Calculated properties

Sr2Ti3O8 in Cmm2 by HSE06 hybrid DFT => total magnetic moment 0.00 μB per formula unit
LiLa2AuO6 in P21/c, No. 14 by DFT (PBE) => magnetic moment 0.00 μB/formula unit
CrAl4 in I4/m, No. 87 by DFT-LDA => total magnetization 0.30 μB per formula unit
alpha-dipotassium ditelluride by r²SCAN+rVV10 => total spin moment 0.00 μB/formula unit
Y3Au3Sb4 in I-43d, No. 220 by r²SCAN+rVV10 => net magnetic moment 0.00 μB/formula unit
Heusler Co2TiAl in Fm-3m by r2SCAN meta-GGA => magnetic moment per formula unit 0.00 μB
LiTiF3 in Pm-3m, No. 221 by r2SCAN meta-GGA => magnetic moment 0.00 μB/formula unit
Ti6Au3Tl in P-6m2 by r²SCAN+rVV10 (remark: the magnetic order is undecided) => net moment 0.00 μB/formula unit